Calculated properties

| Compound | Symmetry | Functional | Imaginary part of the interband dielectric function at 0.5 eV | Imaginary part of the interband dielectric function at 0.75 eV | Imaginary part of the interband dielectric function at 1 eV | Imaginary part of the interband dielectric function at 1.25 eV | Imaginary part of the interband dielectric function at 1.5 eV | Imaginary part of the interband dielectric function at 2 eV |
|---|---|---|---|---|---|---|---|---|
| ordered HfGa$_{0.5}$Al$_{2.5}$ | Pbam | r2SCAN meta-GGA | 51 | 50 | 24 | 17 | 13 | 11 |